Within r2SCAN, Y15Ge32 (P321, no. 150) is found to have a unit cell volume (47 atoms) of 1032 Å³ and a volume per atom of 21.96 Å³.
Cu3VSe3Te (R3m, no. 160) was studied in PBEsol, where its conventional cell volume (hexagonal axes) equals 521.9 Å³ and its number of atoms in the cell equals 24.
Ag3GeF7 (R3m, no. 160) was studied in PET-MAD-S 1.6 (machine-learned potential), where its cell volume (hexagonal axes) equals 431.9 Å³, its number of formula units Z equals 3 and its volume per atom equals 13.09 Å³.
Cu2NiAl (Fm-3m, no. 225) was studied in r2SCAN, where its volume of the conventional unit cell (16 atoms) equals 187.2 Å³.
NaKSe (P4/nmm, no. 129) was studied in r2SCAN, where its unit cell volume (6 atoms) equals 183.0 Å³ and its volume per atom equals 30.49 Å³.
Within PBE, In2AsSb (P-4m2, no. 115) is found to have a volume of the conventional unit cell of 133.3 Å³ and a number of formula units Z of 1.
Within r2SCAN, Ca2Mg2Se3S (Amm2, no. 38) is found to have a unit cell volume of 396.9 Å³, a number of formula units Z of 2 and a volume per atom of 24.81 Å³.
FeRhCoSi (F-43m, no. 216) was studied in MACE-MPA-0 (machine-learned potential), where its unit-cell volume equals 195.8 Å³ and its number of atoms in the cell equals 16.
Sr2YGaO5 (P21/c, no. 14) was studied in r2SCAN+U, where its unit cell volume (Z = 4) equals 540.7 Å³.
spinel CoMn2O4 was studied in r2SCAN, where its cell volume equals 298.2 Å³ and its number of atoms in the cell equals 28.
Mg4In5Ga (P-1, no. 2) was studied in r2SCAN, where its unit cell volume equals 225.5 Å³, its number of atoms in the cell equals 10 and its volume per atom equals 22.55 Å³.
SnGeSi2O8 (P3, no. 143) was studied in MACE-MPA-0 (machine-learned potential), where its volume of the conventional unit cell equals 220.5 Å³, its number of atoms in the cell equals 12 and its volume per atom equals 18.38 Å³.
Ti2SeS (Imm2) was studied in PET-OMAD-S (machine-learned potential), where its cell volume V equals 123.3 Å³ and its number of formula units Z equals 2.
Mg2GeZnO4 (Pmm2, no. 25) was studied in r2SCAN, where its unit cell volume (8 atoms) equals 89.23 Å³.
Within SCAN, Li3Tl (Fm-3m) is found to have a unit cell volume of 284.0 Å³, a number of formula units Z of 4 and a volume per atom of 17.75 Å³.
Within r2SCAN, ZnSi3P2 (Imm2, no. 44) is found to have a unit cell volume of 231.0 Å³, a number of atoms in the cell of 12 and a volume per atom of 19.25 Å³.
K2AlH5 (P4/mmm, no. 123) was studied in LDA, where its unit cell volume (Z = 1) equals 113.5 Å³.
W2V2S3Se5 (P3m1) was studied in PBE+D3(BJ), where its unit-cell volume equals 222.3 Å³ and its number of atoms in the cell equals 12.
MgHg4STe4 (I-4m2) was studied in r2SCAN, where its conventional cell volume equals 662.3 Å³, its number of atoms in the cell equals 20 and its volume per atom equals 33.12 Å³.
K2PbSb2 (Ibam, no. 72) was studied in PBEsol, where its volume of the conventional unit cell (Z = 4) equals 813.3 Å³.
TaRhAl (Imma, no. 74) was studied in PBEsol, where its cell volume V equals 179.3 Å³ and its number of atoms in the cell equals 12.
Within r2SCAN, AgAlTe2 (I-42d, no. 122) is found to have a cell volume V of 490.8 Å³, a number of formula units Z of 4 and a volume per atom of 30.68 Å³.
Li6V7O14 (P-1, no. 2) was studied in PBE+U, where its conventional cell volume equals 263.2 Å³, its number of formula units Z equals 1 and its volume per atom equals 9.750 Å³.
PdAgCuS4 (Imma) was studied in MACE-MPA-0 (machine-learned potential), where its volume of the conventional unit cell equals 537.6 Å³ and its number of atoms in the cell equals 28.
Within r2SCAN, ZnGeF4 (P21, no. 4) is found to have a unit cell volume of 1005 Å³ and a number of formula units Z of 12.
Within PBEsol, Ba2SrZn2Ga2 (R-3m, no. 166) is found to have a volume of the conventional unit cell (hexagonal axes, Z = 3) of 673.6 Å³.
rock-salt KBr (Fm-3m) was studied in revPBE+D3, where its unit-cell volume equals 289.3 Å³ and its number of formula units Z equals 4.
Within SevenNet-0+D3(BJ) (machine-learned potential), Bi5AsSe3Te3 (P3m1, no. 156) is found to have a unit cell volume (Z = 1) of 361.2 Å³.
Within r2SCAN, MoCoNi4 (C2/m, no. 12) is found to have a volume of the conventional unit cell (12 atoms) of 135.6 Å³.
Within GFN1-xTB (tight binding), B6N5As (Cm, no. 8) is found to have a cell volume of 171.7 Å³ and a number of formula units Z of 2.
CrRu3 (Imm2) was studied in PET-OMat-S (machine-learned potential), where its volume of the unit cell (8 atoms) equals 106.4 Å³.
hexagonal CdTe was studied in PBEsol, where its volume of the unit cell equals 135.5 Å³ and its number of formula units Z equals 2.